Simulation summary

- tetragonal Ca$_{3}$Fe$_{2}$O$_{6}$ [#139]: r2SCAN+U percent a-axis strain at 1% volumetric strain 0.30, percent expansion of the c axis for 1% volume expansion 0.40
- Y6MoO12 [R-3]: r2SCAN percent a-axis strain at 1% volumetric strain 0.33, percent expansion of the c axis for 1% volume expansion 0.33
- Al4GeO8 [C2/m]: r2SCAN percent a-axis strain at 1% volumetric strain 0.53, per cent change in b-axis length for a unit-cell volume change of 1 per cent 0.20, percent expansion of the c axis for 1% volume expansion 0.24
- orthorhombic WFeB [#62]: r2SCAN percent a-axis strain at 1% volumetric strain 0.28, per cent change in b-axis length for a unit-cell volume change of 1 per cent 0.31, percent expansion of the c axis for 1% volume expansion 0.41